{"compound": "(110) AgCd2AlSe4 surface", "space_group": "I-42m, no. 121", "system": "Se termination above 2 Cd, from the bulk band edges", "method": "HSE06", "surface ionization energy [eV]": 6.35}
{"compound": "(010) RbCuO2 surface", "space_group": "Cmcm, no. 63", "system": "Rb termination above 2 O, from the bulk band edges", "method": "r2SCAN", "surface ionization energy [eV]": 3.18}